Calculated properties

AgScTe2 [I-42d, tetragonal]; HSE06 hybrid DFT; cell volume V (16 atoms): 549.4 Å³; volume per atom: 34.34 Å³
PbLiSeF [P4/nmm, tetragonal]; HSE06 hybrid DFT; cell volume V (Z = 2): 153.4 Å³
GeScSbSe [P3m1, trigonal]; DFT-LDA; cell volume V: 112.9 Å³; number of atoms in the cell: 4
HfTe [P-6m2, hexagonal]; HSE06 hybrid DFT; cell volume V (2 atoms): 46.42 Å³
HfPdGe [F-43m]; SevenNet-0+D3(BJ) (machine-learned potential); cell volume V: 223.3 Å³; number of formula units Z: 4; volume per atom: 18.61 Å³
In2Ga6P6SbAs [P1, triclinic]; revTPSS; cell volume V: 366.4 Å³; number of formula units Z: 1; volume per atom: 22.90 Å³
CaPdAlSi2 [I-4m2, tetragonal]; r2SCAN meta-GGA; cell volume V (10 atoms): 175.3 Å³
Ga3As2Se [P-3m1, trigonal]; MS-B86bl; cell volume V (6 atoms): 116.4 Å³; volume per atom: 19.41 Å³
SrMgPd2Zn [I-4m2, tetragonal]; PET-MAD-S 1.6 (machine-learned potential); cell volume V (Z = 2): 207.3 Å³
fcc aluminum; vdW-DF2; cell volume V: 68.20 Å³; number of atoms in the cell: 4
Nb2Co3Ni3 [C222, orthorhombic]; DFT-LDA; cell volume V (16 atoms): 185.4 Å³
Ca6SiO8 [Fm-3m, cubic]; r2SCAN meta-GGA; cell volume V: 810.6 Å³; number of atoms in the cell: 60; volume per atom: 13.51 Å³
NaAlBr4 [Pnma]; r²SCAN+rVV10; cell volume V: 740.9 Å³; number of atoms in the cell: 24
CaLaAuGa [F-43m, cubic]; PET-OMat-S (machine-learned potential); cell volume V: 415.0 Å³; number of formula units Z: 4
Mg11Hg4SiTe16 [I-42m, tetragonal]; HSEsol; cell volume V (Z = 2): 2140 Å³
C7H6ClN3O4S2 [P1]; r²SCAN+D3(BJ); cell volume V (Z = 1): 257.2 Å³; volume per atom: 11.18 Å³
Co2Pd2Ni3 [Cm, monoclinic]; EAM (force field); cell volume V (14 atoms): 171.9 Å³; volume per atom: 12.28 Å³
NbW2S5Cl [P-3m1, trigonal]; HSE06+D3; cell volume V (18 atoms): 309.6 Å³
TiZr3O8 [P2/m, monoclinic]; MACE-MPA-0 (machine-learned potential); cell volume V: 151.8 Å³; number of formula units Z: 1; volume per atom: 12.65 Å³
MgLa2BiO6 [R-3, rhombohedral]; revPBE+D3(BJ); cell volume V (hexagonal axes, 30 atoms): 432.9 Å³; volume per atom: 14.43 Å³
PrFe2B6 [Cmmm]; DFT (PBE); cell volume V: 170.3 Å³; number of formula units Z: 2; volume per atom: 9.460 Å³
BaGa3In [Fmm2, orthorhombic]; PET-OMat-S (machine-learned potential); cell volume V: 509.4 Å³; number of atoms in the cell: 20; volume per atom: 25.47 Å³
Ru3IrO8 [Immm, orthorhombic]; r2SCAN meta-GGA; cell volume V: 252.0 Å³; number of atoms in the cell: 24; volume per atom: 10.50 Å³
RuVO4 [P21/c]; PET-OMAD-S (machine-learned potential); cell volume V (12 atoms): 108.6 Å³